First-principles data

Task: estimate the r2SCAN meta-GGA result for ordered Hf0.5Ti0.5Mn (space group P4/mmm, #123).
Answer: abs. cross section per particle volume (small sphere in water, 400–700 nm) 16 μm²/μm³ and abs. cross section per particle volume (small sphere in water, 700–1350 nm) 9.9 μm²/μm³

Task: estimate the r2SCAN meta-GGA result for Y4SiPS2 (space group P2/m, #10).
Answer: abs. cross section per particle volume (small sphere in water, 400–700 nm) 15 μm²/μm³ and abs. cross section per particle volume (small sphere in water, 700–1350 nm) 12 μm²/μm³

Task: estimate the r2SCAN meta-GGA result for PrIr4B4 (space group P4_2/n, #86).
Answer: abs. cross section per particle volume (small sphere in water, 400–700 nm) 12 μm²/μm³ and abs. cross section per particle volume (small sphere in water, 700–1350 nm) 4.8 μm²/μm³

Task: estimate the r2SCAN+rVV10 result for Ba2LaS3 (space group C2/m, #12).
Answer: abs. cross section per particle volume (small sphere in water, 400–700 nm) 3.4 μm²/μm³ and abs. cross section per particle volume (small sphere in water, 700–1350 nm) 30 μm²/μm³